crystal & symmetry & system & method & lowest zone-center optical phonon frequency (negative if imaginary) [cm-1] \\
\hline
CdPb$_{2}$HgS$_{3}$Se & Pm & - & DFT-r2SCAN & 11.58 \\
CuAsS & P-3m1 & -2.4% biaxial strain in the (10-10) plane & DFT-r2SCAN & 52.94 \\